Computed values

Crystal	Space group	Case	Theory	Remark	Result
CuAgAl2O4	P-6m2	1 + 1 superlattice	WC	-	mean electron effective mass 0.69 electron masses
Ag(O2)F2	C2/m	-	r2SCAN+rVV10	-	electron density of states mass 11 m_e; effective density of conduction states at 300 K 9.7e+20 per cm³; distance to the next conduction band of its spin 1.91 eV; hole mass 5.5 m_e; hole density of states mass 8.5 m_e; effective density of valence states at 300 K 6.2e+20 per cm³
La3NiFeS7	P63	-	r²SCAN	-	bulk modulus 55 GPa
cubic yttrium(III) oxide	Ia-3	germanium on the yttrium site paired with calcium on the yttrium site	PBE0	some electrons of Ca_Y–Ge_Y(-4) may be the host's own; some electrons of Ge_Y(-3) may be the host's own	binding energy (positive if they attract) (Ca_Y(-1) + Ge_Y(-3) → Ca_Y–Ge_Y(-4)) -0.64 eV
Ge3S2Cl2	C2/m	-	r2SCAN+rVV10	-	energy above hull 75 meV/atom; cohesive energy 3.50 eV/atom; density 3.68 g/cm³
Zr2S3Se	-	free-standing 2D crystal	HSEsol	-	ionization potential 6.72 eV
Ca3Al2Si3O12	Ia-3d	Si vacancy	r2SCAN with HSE06 band edges	further charges may be stable	unpaired electrons (charge -2) 2; unpaired electrons (charge -3) 1; unpaired electrons (charge -4) 0.00
alpha-NaFeO2-type SrHfN2	R-3m	(21-34) surface, ending in SrHfN2 over SrHfN2	r²SCAN	-	tensile surface stress averaged over directions 0.8 N/m